DFT results

Br6Cl2Fe2Pd in P-3
functional: r2SCAN+U+rVV10
mean electron effective mass: 2.50 electron masses

SrCdWMoO8 in I-4
functional: mBJ
mean electron effective mass: 1.67 electron masses

BiOSbSr4 in I4mm
functional: r2SCAN+rVV10
mean electron effective mass: 0.26 electron masses

Al7P4Sb3 in R3, -3% biaxial strain in the (11-20) plane, other dimensions held
functional: PBEsol
mean electron effective mass: 0.30 electron masses

Ag3NO3Se in R3c, +1% uniaxial strain along [1-100]
functional: r2SCAN
mean electron effective mass: 0.47 electron masses

B2CdO4 in I4/m
functional: LDA
mean electron effective mass: 0.61 electron masses

Zn2SiO4 in I-42d
functional: LDA
mean electron effective mass: 0.33 electron masses

Sr2Cu(BO3)2 in C2/m
functional: r2SCAN
mean electron effective mass: 5.10 electron masses

orthorhombic BaCu2Se2, +1.2% biaxial strain in the (001) plane
functional: r2SCAN
mean electron effective mass: 0.20 electron masses

CuF6ScTl in C2
functional: r2SCAN
mean electron effective mass: 35.00 electron masses

Br3CeRb in Pnma
functional: r2SCAN+U
mean electron effective mass: 10.00 electron masses

CsNaTe in P4/nmm
functional: r2SCAN+rVV10
mean electron effective mass: 0.26 electron masses

Cd7MgS5Se3 in P3m1
functional: PBEsol
mean electron effective mass: 0.10 electron masses

MnAsO4 in P21/c
functional: r2SCAN+U
mean electron effective mass: 1.20 electron masses

PbMg2Zn2SeTe4 in Cm, on the lattice of HgMg2Zn2SeTe4
functional: r2SCAN
mean electron effective mass: 0.32 electron masses

H4KLiZn in P6_3
functional: r2SCAN
mean electron effective mass: 1.10 electron masses